r2SCAN+rVV10 run on Ga4SnSb2Se (I-42m), (101) surface, ending in half a plane of Sn over Ga finished: surface energy = 0.79 J/m2
r2SCAN+rVV10 run on Zr5GaBi2 (Pnma) finished: volume = 22.4 Å³/atom
r²SCAN run on La3Sn5 (#63) finished: colour CIELAB (L*) = 79, colour CIELAB (a*) = 0.00, colour CIELAB (b*) = 2, colour CIELAB (C*) = 2
MACE-MPA-0 (machine-learned potential) run on CoPt3Al2 (P4mm) finished: shear modulus (Hill average) = 49.70 GPa, Young's modulus (Hill average) = 136.1 GPa, elastic constant C11 = 256.9 GPa, elastic constant C12 = 117.6 GPa, elastic constant C13 = 153.7 GPa, elastic constant C33 = 198.9 GPa